Calculated properties

r2SCAN+rVV10 gives YZn (100) [Pm-3m] on Ba4As2O (001) [I4/mmm] a minimum interfacial distance of 2.41 Å and an interface dipole potential of 1.56 eV.
r2SCAN+rVV10 gives TaB (010) [Cmcm] on ZrGeTe4 (010) [Cmc21] a minimum interfacial distance of 2.55 Å and an interface dipole potential of -0.48 eV.